## AlCuGeTe4 (No. 82), for T = 300 K
r2SCAN+rVV10 results
50% quantile of the κL-weighted phonon frequency distribution: 36 cm^-1
90% quantile of the κL-weighted phonon frequency distribution: 68 cm^-1